Crystal; Symmetry; Method; Result
AlWMoNi; F-43m; EAM (force field); "cell volume V 246.5 Å³; number of atoms in the cell 16"
Mg2VAs3; Cmc21; PBEsol; cell volume V (24 atoms) 591.5 Å³
SnC5ONH4SCl; P-1; r²SCAN+rVV10; "cell volume V 377.4 Å³; number of atoms in the cell 28; volume per atom 13.48 Å³"
AlCu; Imma; PBE; "cell volume V 220.1 Å³; number of formula units Z 8; volume per atom 13.76 Å³"